Within GGA-PBEsol, Ag2Se4TiZn (C2, No. 5) is found to have a conduction-band effective mass of 0.73 m₀.
Within r²SCAN, FrH4LiN2 (P6222, No. 180) is found to have a conduction-band effective mass of 0.40 m₀.
Within r²SCAN, BeRbS3Tm (Cmcm, No. 63) is found to have a conduction-band effective mass of 0.62 m₀.
Within r²SCAN, LaO6Tl3 (P21/m, No. 11) is found to have a conduction-band effective mass of 0.20 m₀.
Within r²SCAN+D3(BJ), a sheet of ZnTe (R-3m) (2 layers) is found to have a conduction-band effective mass of 0.11 m₀.
GeHf2O8Zr (C2/m, No. 12) was studied in HSE, where its conduction-band effective mass equals 0.61 m₀.
Within r²SCAN+D3(BJ)-ATM+SOC, CH4N2Se (Pmc21, No. 26) (at the lattice parameters of CH4N2S) (remark: doubtful: a control may not isolate what it is meant to, or may not be quite as described) is found to have a conduction-band effective mass of 1.37 m₀.
Within r²SCAN, Br2Cl6Li6Mg (Fm-3m, No. 225) is found to have a conduction-band effective mass of 0.43 m₀.
CdO3Ti (P-1, No. 2) (at the lattice parameters of CuTiO3) was studied in GGA-PBEsol (remark: doubtful), where its conduction-band effective mass equals 1.25 m₀.
Within r²SCAN, AuF5Pd (P-1, No. 2) is found to have a conduction-band effective mass of 4.20 m₀.
Cl3CsK2 (Immm, No. 71) was studied in r²SCAN, where its conduction-band effective mass equals 0.45 m₀.
AlCl2InO2 (Pmm2, No. 25) was studied in r²SCAN+rVV10, where its conduction-band effective mass equals 0.43 m₀.
Within r²SCAN, Al2As2In3P3 (R3m, No. 160) (ε_biax = -3.6% in the (0001) plane) (remark: doubtful) is found to have a conduction-band effective mass of 0.34 m₀.
Pb3ZrTiSnO9 (Cm) (-1% biaxial strain in the (010) plane) was studied in mBJ (remark: doubtful), where its conduction-band effective mass equals 2.24 m₀.
Li6Mn5O10 (Cm, No. 8) was studied in r²SCAN+U, where its conduction-band effective mass equals 6.70 m₀.
Within GGA-PBEsol, Al2CaTe4 (I422, No. 97) (ε_biax = +3% in the (110) plane) is found to have a conduction-band effective mass of 0.29 m₀.
Within r²SCAN+D3(BJ), AlLuS6Y2 (R3, No. 146) is found to have a conduction-band effective mass of 1.04 m₀.
Within r²SCAN+rVV10, Cl8Ge3K2 (C2/m, No. 12) is found to have a conduction-band effective mass of 0.72 m₀.
Within r²SCAN, KTlO2 (R-3m) is found to have a conduction-band effective mass of 0.33 m₀.
Within rVV10, BrCN (R3m, No. 160) is found to have a conduction-band effective mass of 0.85 m₀.
Ag3F7Ni2 (I4/mmm, No. 139) was studied in r²SCAN+U, where its conduction-band effective mass equals 0.48 m₀.
O4Sc2Zn (R3m, No. 160) was studied in AM05+U, where its conduction-band effective mass equals 0.80 m₀.
Within r²SCAN, Ag2MnO6Tl2 (C2/m, No. 12) is found to have a conduction-band effective mass of 0.47 m₀.
BaLaNiO6Sb (Cm, No. 8) (pressurized to 4 GPa) was studied in r²SCAN (remark: doubtful), where its conduction-band effective mass equals 1.05 m₀.